First-principles data

Task: estimate the r2SCAN meta-GGA result for LaScWO6 [P312].
Answer: unit cell volume 125.5 Å³ and number of atoms in the cell 9

Task: estimate the DFT (PBEsol) result for K3CeP2S8 [P21/c].
Answer: unit cell volume 1435 Å³, number of formula units Z 4 and volume per atom 25.63 Å³

Task: estimate the AM05 result for tetragonal Na2ScH5 [P4/mmm].
Answer: unit cell volume 129.5 Å³, number of atoms in the cell 8 and volume per atom 16.18 Å³

Q: What does r2SCAN meta-GGA give for monoclinic Mg4Zr [C2/m]?
A: The unit cell volume is 447.8 Å³, the number of formula units Z is 4 and the volume per atom is 22.39 Å³.